| formula | space group | theory | electron drift velocity reduction from E_peak to 2E_peak [%] | electron vd,max [10⁷ cm/s] | field E at which electron vd reaches 90% of v_max [kV/cm] | electron mobility parallel to the electric field (Monte Carlo) [cm² V⁻¹ s⁻¹] | ensemble-averaged electron energy at a field strength of 100 kV/cm [eV] | transient electron drift velocity averaged over the initial 50 nm at 100 kV/cm [10⁷ cm/s] |
|---|---|---|---|---|---|---|---|---|
| SrSn3S4 | Pm, no. 6 | ensemble Monte Carlo (on r2SCAN's valleys corrected by HSE06) | 16 | 0.803 | 67 | 170 | 0.117 | 0.84 |